First-principles data

We ran r2SCAN+rVV10 on HgAgBrF₂ (P2₁/m, no. 11) and found that its hole mass (at 9° from [101]) is 1.5 m_e, its hole mass (along b) is 6.4 m_e and its hole mass (at 20° from a) is 13 m_e. We ran r2SCAN on SrO₂ (C2/c, no. 15) and found that its hole mass (at 28° from c) is 1.6 m_e, its hole mass (at 28° from the normal to the bc plane) is 7.0 m_e and its hole mass (along b) is 8.5 m_e. When PbInCrF6 (P-31c) is calculated with r2SCAN+U, the hole mass (in the ab plane) is 5.0 m_e and the hole mass (along c) is 3.4 m_e. When LaHCl2 (P63/mmc) is calculated with r2SCAN+rVV10, the hole mass (in the ab plane) is 4.5 m_e and the hole mass (along c) is 5.1 m_e. When NpUO₄ (R-3m, no. 166) is calculated with r2SCAN+U, the hole mass (in the ab plane) is 3.9 m_e and the hole mass (along c) is 25 m_e. We ran r2SCAN+rVV10 on Na3BaAs2 (Immm) and found that its hole mass (along a) is 0.38 m_e, its hole mass (along b) is 2.0 m_e and its hole mass (along c) is 2.2 m_e. When MgB3O3(OH)5·5H2O (P-1) is calculated with r2SCAN+rVV10, the hole mass (at 3° from a) is 4.9 m_e. We ran r2SCAN+U on Al2CrO5 (C2/c) and found that its hole mass (along b) is 2.0 m_e, its hole mass (at 6° from c) is 3.3 m_e and its hole mass (at 6° from the normal to the bc plane) is 18 m_e. We ran r2SCAN+rVV10 on CsNaNpTe3 (P21/m) and found that its hole mass (along b) is 1.1 m_e and its hole mass (along [101]) is 30 m_e. When HoRbGeS₃ (P2₁/m, no. 11) is calculated with r2SCAN+rVV10, the hole mass (along b) is 0.41 m_e and the hole mass (along [101]) is 1.7 m_e. We ran r2SCAN+rVV10 on HfLiKCl₆ (P-31c, no. 163) and found that its hole mass (in the ab plane) is 14 m_e and its hole mass (along c) is 20 m_e. When Li3Sr2PaSe6 (C2/m) is calculated with r2SCAN+rVV10, the hole mass (at 13° from [10−1]) is 0.50 m_e, the hole mass (along b) is 1.7 m_e and the hole mass (at 9° from [101]) is 2.3 m_e. We ran r2SCAN on Be₂Sm₂GeO₇ (P-42₁m, no. 113) and found that its hole mass (in the ab plane) is 25 m_e and its hole mass (along c) is 8.0 m_e. We ran r2SCAN+rVV10 on K₂FrAt₃ (P-3m1, no. 164) and found that its hole mass (in the ab plane) is 2.5 m_e and its hole mass (along c) is 2.2 m_e. We ran r2SCAN on SnSr₄O₆ (R-3c, no. 167) and found that its hole mass (in the ab plane) is 7.7 m_e and its hole mass (along c) is 6.0 m_e. We ran r2SCAN+rVV10 on PbLi₂Rb₃Cl₉ (P-3m1, no. 164) and found that its hole mass (in the ab plane) is 2.0 m_e and its hole mass (along c) is 36 m_e. We ran r2SCAN on Ga₃NaK₂F₁₂ (R-3m, no. 166) and found that its hole mass (in the ab plane) is 20 m_e and its hole mass (along c) is 6.0 m_e. When NpTl₂RbF₈ (I-4m2, no. 119) is calculated with r2SCAN, the hole mass (in the ab plane) is 4.5 m_e and the hole mass (along c) is 7.5 m_e. When PmBN₂ (R-3c, no. 167) is calculated with r2SCAN, the hole mass (in the ab plane) is 1.5 m_e and the hole mass (along c) is 1.1 m_e. We ran r2SCAN+rVV10 on C₈H₁₆Cl₅NbO₂ (P-1, no. 2) and found that its hole mass (at 25° from the normal to the ac plane) is 3.5 m_e, its hole mass (at 8° from [011]) is 8.9 m_e and its hole mass (at 13° from a) is 30 m_e. When AgBi3O6 (P2/m) is calculated with r2SCAN, the hole mass (at 6° from the normal to the bc plane) is 1.4 m_e, the hole mass (along b) is 9.6 m_e and the hole mass (at 6° from c) is 10 m_e. We ran r2SCAN+rVV10 on K2CuTaSe4 (Fddd) and found that its hole mass (along a) is 0.91 m_e, its hole mass (along b) is 2.5 m_e and its hole mass (along c) is 11 m_e. When Zr₄AmLa₃O₁₄ (R-3m, no. 166) is calculated with r2SCAN, the hole mass (in the ab plane) is 30 m_e and the hole mass (along c) is 11 m_e. When In₂Sr₃As₄ (C2/c, no. 15) is calculated with r2SCAN+rVV10, the hole mass (at 20° from the normal to the ab plane) is 0.16 m_e, the hole mass (at 6° from [10−1]) is 0.60 m_e and the hole mass (along b) is 0.67 m_e. We ran r2SCAN on Pd₂TiMgSb₂ (I-42d, no. 122) and found that its hole mass (in the ab plane) is 0.89 m_e and its hole mass (along c) is 0.79 m_e. We ran r2SCAN+rVV10 on AgLaSrTe₂Se (Cmcm, no. 63) and found that its hole mass (along c) is 0.64 m_e, its hole mass (along a) is 0.71 m_e and its hole mass (along b) is 0.94 m_e. When Am2(CN2)Cl2 (C2/m) is calculated with r2SCAN, the hole mass (at 4° from the normal to the bc plane) is 1.3 m_e, the hole mass (along b) is 4.5 m_e and the hole mass (at 4° from c) is 20 m_e. We ran r2SCAN on TcLi₂F₆ (P-31m, no. 162) and found that its hole mass (along c) is 46 m_e. We ran r2SCAN+rVV10 on Cs3SnTe3 (C2/c) and found that its hole mass (at 2° from the normal to the bc plane) is 1.0 m_e, its hole mass (along b) is 2.3 m_e and its hole mass (at 2° from c) is 3.2 m_e. When Tc₂PdCsO₈ (C2/m, no. 12) is calculated with r2SCAN, the hole mass (along b) is 1.1 m_e and the hole mass (at 5° from a) is 9.7 m_e. When Sn₂TiO₆ (P4₂/mnm, no. 136) is calculated with r2SCAN, the hole mass (in the ab plane) is 1.5 m_e and the hole mass (along c) is 1.9 m_e. When Y₂MnO₈As (I-4m2, no. 119) is calculated with r2SCAN+U, the hole mass (in the ab plane) is 14 m_e and the hole mass (along c) is 20 m_e.